First-principles data

Within r2SCAN and r2SCAN+rVV10, Ba2MgP2 (Cmc21) (remark: signs depend on the cell's orientation) is found to have a r33 of -4.53 pm/V, a r42 of 2.31 pm/V, a r23 of 2.29 pm/V, a r13 of 1.64 pm/V and a r51 of 1.41 pm/V.
CuBSe2 (Pna2_1, #33) was studied in r2SCAN meta-GGA (remark: signs depend on the cell's orientation), where its r13 equals -0.60 pm/V, its r33 equals 0.42 pm/V, its r51 equals -0.41 pm/V, its r42 equals -0.39 pm/V and its r23 equals -0.26 pm/V.